First-principles data

| Compound | Symmetry | Functional | Relaxation-time-normalized electrical conductivity of the undoped crystal parallel to the a axis at 600 K [×10¹⁸ per Ω m s] | Relaxation-time-normalized electrical conductivity of the undoped crystal parallel to the a axis at 900 K [×10¹⁸ per Ω m s] | σ<sub>bb</sub>/τ at zero doping and T = 600 K [×10¹⁸ per Ω m s] | σ<sub>bb</sub>/τ at zero doping and T = 900 K [×10¹⁸ per Ω m s] | Intrinsic σ/τ along c at 600 K [×10¹⁸ per Ω m s] | Intrinsic σ/τ along c at 900 K [×10¹⁸ per Ω m s] |
|---|---|---|---|---|---|---|---|---|
| Na<sub>2</sub>AuAs | Cmcm | HSE06 + SOC | 0.0048 | 0.074 | 0.0038 | 0.068 | 0.033 | 0.55 |